First-principles data

| compound | space group | system | functional | remark | result |
|---|---|---|---|---|---|
| YPtBr | P-3m1, No. 164 | - | r2SCAN | - | K0 19 GPa |
| ordered In1.5Al0.5O3 | R-3, No. 148 | self-trapped electron | r2SCAN | no self-trapped carrier was found | self-trapping energy EST 0.00 eV |
| MgVO(AsO4) | P2_12_12_1, No. 19 | - | r2SCAN shifted to the HSE06 gap | - | zero-frequency electronic refractive index 1.77; optical permittivity ε_opt 3.13; refractive index n (λ = 589 nm) 1.80; double refraction at long wavelengths 0.117; birefringence (λ = 589 nm) 0.132; Abbe number Vd 33 |
| YBi3S6 | R-3, No. 148 | - | r2SCAN+rVV10 | with spin-orbit coupling | formation energy ΔEcp relative to the most competing phases 89 meV/atom |
| RbAgZrSeS2 | P21/m | - | r2SCAN+rVV10 | - | mean Bader atomic volume of rubidium 26.8 Å³; mean Bader atomic volume of silver 19.0 Å³; mean Bader atomic volume of zirconium 12.8 Å³; mean Bader atomic volume of selenium 33.0 Å³; mean Bader atomic volume of sulfur 29.0 Å³ |
| Sr2NCl3 | C2/m, No. 12 | - | r2SCAN+rVV10 | - | E_f -2.30 eV per atom |
| Ce3NS3 | Pnma | - | r2SCAN | - | E_f -2.28 eV per atom |
| orthorhombic CsMgH3 | - | - | r2SCAN | - | ρ 3.07 g/cm3; formation energy ΔEcp relative to the most competing phases -4 meV/atom; E_coh 2.22 eV per atom |